According to rVV10, a 2D sheet of rhombohedral As3Se4 (R-3m) (2 layers thick) (remark: doubtful) has a cleaving energy of 0.43 J/m2. According to LDA, a 2D sheet of trigonal GeSeTe (P3m1) (1-layer) has a cleaving energy of 0.30 J/m2. At the HSE06+D3 level, a sheet of Mg2Al2Se3Te2 (P-3m1) (1 layer) shows a cleaving energy of 0.18 J/m2. According to rVV10, a 2D sheet of orthorhombic S5Ti (Cmcm) (1-layer) has a cleaving energy of 0.34 J/m2. According to r2SCAN+D3(BJ), a sheet of Te2As2S (R-3m) (1 layer) has a cleaving energy of 0.35 J/m2. According to HSE06+D3, a 2D sheet of trigonal Hf3S4Se2 (P31m) (2 layers thick) has a cleaving energy of 0.25 J/m2.